Computed values

| Formula | Space group | Method | Remark | Result |
|---|---|---|---|---|
| Ca2LaZn2Ge2 | R-3m | r²SCAN+rVV10 | - | cell volume V (hexagonal axes, 21 atoms) 546.8 Å³ |
| trigonal Fe2Co7 | P-31m | PBEsol | - | cell volume V (9 atoms) 95.20 Å³ |
| cubic K2UPuO6 | Fm-3m | r²SCAN+U | - | cell volume V 640.0 Å³; number of formula units Z 4; volume per atom 16.00 Å³ |
| Sc3ZrN | P4/nmm | r²SCAN | - | cell volume V 189.1 Å³; number of atoms in the cell 10; volume per atom 18.91 Å³ |
| PbTiO4 | Cmmm | r²SCAN+rVV10 | - | cell volume V (12 atoms) 144.8 Å³ |
| monoclinic KNa3Ga4Te6 | C2/m | r²SCAN+rVV10 | - | cell volume V 855.4 Å³; number of atoms in the cell 28 |
| BaMn2BiAs | I4mm | SevenNet-0 (machine-learned potential) | not the ground state | cell volume V 237.7 Å³; number of formula units Z 2 |
| rhombohedral MgAcGeBr | R-3m | rVV10 | - | cell volume V (hexagonal axes, 24 atoms) 747.1 Å³; volume per atom 31.13 Å³ |